{"compound": "BiScO4 (0 1 0)", "space_group": "Cmmm, orthorhombic", "method": "r²SCAN", "surface ionization potential [eV]": 7.76}
{"compound": "BaAl2TeO6", "space_group": "C2/c, monoclinic", "method": "HSE", "calculated VBM–CBM gap [eV]": 4.66}
{"compound": "Ba2SrSO6", "space_group": "Fm-3m, cubic", "system": "pressurized to 4.5 GPa", "method": "PET-MAD-S 1.6 (machine-learned potential)", "volume per atom [Å³/atom]": 13.2}
{"compound": "C6H6IN", "space_group": "P3_2, trigonal", "method": "r²SCAN+rVV10", "principal EFG component Vzz at the N site [×10²¹ V/m²]": -8.23, "asymmetry parameter η of the N EFG tensor": 0.31, "modulus of the nitrogen nuclear quadrupole coupling e²Qq/h [MHz]": 4.07, "highest zero-field quadrupole resonance frequency of the N nuclei [MHz]": 3.36, "principal EFG component Vzz at the I site [×10²¹ V/m²]": 103, "asymmetry parameter η of the I EFG tensor": 0.03}
{"compound": "Rb3CeDy3Se8", "space_group": "R-3m, rhombohedral", "method": "HSE", "remark": "4f levels left out", "calculated direct band gap [eV]": 2.02}
{"compound": "BaEr2CuO5", "space_group": "Pnma, orthorhombic", "method": "RPBE", "remark": "of the electrons alone, at long wavelengths", "RI": 2.48, "refractive index anisotropy (Δn)": 0.491}
{"compound": "CaPt2Zn9", "space_group": "I4_1/amd, tetragonal", "method": "r²SCAN", "volume-normalised absorption cross-section of a small spherical particle in water over 400–700 nm [μm²/μm³]": 17, "volume-normalised absorption cross-section of a small spherical particle in water over 700–1350 nm [μm²/μm³]": 3.5}
{"compound": "B1 CrN", "method": "revPBE+D3", "E_f [eV/atom]": -0.53, "measured": "formation enthalpy -0.63746 eV/atom (298 K)"}